First-principles data

With r²SCAN, we obtain for intermetallic Sc₂Pt₂Ag (space group P4/mbm, no. 127) (remark: metallic, and in good metals electrons carry most of the heat) a bulk over shear modulus of 3.27, a longitudinal sound speed of 4.10 km/s, a transverse sound speed of 1.91 km/s, a mean sound speed of 2.15 km/s, a Debye temperature of 242 K and a minimum lattice thermal conductivity of 0.63 W/(m K).
Calculations on CuAg2 (space group I4/mmm) with r²SCAN yield an interband ε2 (3 eV) of 2.8 and an interband ε2 (5 eV) of 4.1.
With r²SCAN, we obtain for Ag2Zn3F8 (space group C2/m) an elastic constant (C44) of 14.7 GPa, an elastic constant (C55) of 6.1 GPa, an elastic constant (C66) of 2.5 GPa, an elastic constant (C15) of -3.3 GPa, an elastic constant (C25) of -1.7 GPa and an elastic constant (C35) of -1.9 GPa.
Calculations on a vacant La site (Va_La) in lanthanum magnesium zinc telluride La₂MgZnTe₅ (space group Cmc2₁, no. 36) (Wyck. 4a, frac. coords. 0 0.11 0) with r²SCAN+rVV10 with HSE06 band edges (remark: further charges may be stable) yield an emission width at 300 K (electron capture at charge -2) of 0.24 eV.
With r²SCAN, we obtain for the zirconium nickel copper phosphide Zr₄NiCuP₂ (space group Pm, no. 6) a volume of 16.9 Å³/atom.
With r²SCAN, we obtain for La5Sn3 (space group P63/mcm) (remark: metallic, and in good metals electrons carry most of the heat) a bulk over shear modulus of 1.84, a longitudinal sound speed of 3.64 km/s, a transverse sound speed of 2.05 km/s, a mean sound speed of 2.28 km/s, a Debye temperature of 208 K and a minimum lattice thermal conductivity of 0.40 W/(m K).
With r²SCAN+rVV10, we obtain for WMo₃Te₂Se₆ (space group P3m1, no. 156) (at T = 600 K) a lattice thermal conductivity within one 100 nm grain (a) of 12 W/(m K), a lattice thermal conductivity within one 100 nm grain (b) of 12 W/(m K) and a lattice thermal conductivity within one 100 nm grain (c) of 0.28 W/(m K).
Calculations on intermetallic PdPtCu (space group I4mm, no. 107) with r²SCAN yield a shear modulus of 59.4 GPa, a Young's modulus of 162 GPa, a Poisson ratio of 0.37, a density of 14.5 g/cm³, a hydrostatic bulk modulus of 204 GPa and a universal anisotropy index of 1.4.